Experimentally, BiI3 (R-3) has a cohesive energy of 1.62 eV per atom (heats of formation). Experimentally, BiI3 (trigonal, D0_5 type, R-3) has a density of 5.778 g/cm³ and a formation enthalpy of -150.6 kJ/mol, or -0.3902 eV/atom (298.15 K). BiI3 [P-31m] was studied in r2SCAN+rVV10, where its E above hull equals 0.0 meV atom⁻¹, its E_coh equals 2.24 eV/atom, its ρ equals 5.69 g/cc and its formation energy E_f calculated with spin–orbit coupling (SOC) equals -0.430 eV/atom.
Ta4Mo3W [P4/mmm] (in the unit cell of Ta4Nb3W) was studied in PBEsol+DMFT, where its largest local d moment surviving at long times in the paramagnet equals 0.101 μB, its instantaneous d-shell moment (maximum over sites) equals 1.744 μB and its mass enhancement m*/m equals 1.056.
Hf2VCr3 [R-3m] was studied in r2SCAN meta-GGA, where its number of electrons in occupied 5d states per Hf atom equals 3.1, its Hf 5d-band center vs. E_F (occupied states) equals -1.51 eV, its number of electrons in occupied 3d states per V atom equals 3.9, its V 3d-band center vs. E_F (occupied states) equals -1.31 eV, its number of electrons in occupied 3d states per Cr atom equals 5.1 and its Cr 3d-band center vs. E_F (occupied states) equals -1.60 eV.
Within r2SCAN meta-GGA, In3AsSe6 [Pm] is found to have a ρ of 5.31 g/cc, a decomposition energy ΔE_d (compound minus competing phases) of 43 meV atom⁻¹ and an E_coh of 3.03 eV/atom.
Within r2SCAN+U+rVV10, RbMnPdCl6 [Cm] is found to have an E above hull of 35 meV atom⁻¹ and a ρ of 3.45 g/cc.
Within r2SCAN meta-GGA, ZrIr3Si2 [C2/m] is found to have an E_form of -0.91 eV/atom.
Within HSE06 + spin-orbit coupling, electrons in CuGeIrS4 [Imma] is found to have a thermoelectric power (TEP) at 600 K with doping of 1e+18 per cubic centimetre of -504 uV/K, a thermoelectric power (TEP) at 600 K with doping of 1e+19 per cubic centimetre of -310 uV/K, a thermoelectric power (TEP) at 600 K with doping of 1e+20 per cubic centimetre of -142 uV/K and a thermoelectric power (TEP) at 600 K with doping of 1e+21 per cubic centimetre of -51 uV/K.
Within r2SCAN meta-GGA, the (40-1) surface of Cu2ZrTe2Se [C2/m] (ending in Te over Cu and Te) is found to have a direction-averaged surface stress (tensile positive) of 0.1 N/m.